TiAs2 [Pnma] was studied in r²SCAN, where its ρ equals 6.50 g/cm^3, its formation energy with respect to competing phases equals 20 meV/atom, its E$_{coh}$ equals 4.16 eV atom⁻¹ and its N(E$_F$) equals 0.19 per eV per atom.
Within PBE, monoclinic NpSr$_2$LiO$_6$ [P2$_1$/c] is found to have a ρ of 6.02 g/cm^3, a formation energy with respect to competing phases of -21 meV/atom and an E$_{coh}$ of 5.60 eV atom⁻¹.